Computed values

[r2SCAN] Ba2MgZn4Ga3 (P-4m2): E_form = -0.33 eV atom⁻¹
[PBEsol] ZrRhNiZn (F-43m): E_form = -0.54 eV atom⁻¹
[r2SCAN] Fe4Pt5Zn (C2/m): E_form = -0.38 eV atom⁻¹
[r2SCAN+rVV10] C12H10N10Zn (P-1): E_form = 0.08 eV atom⁻¹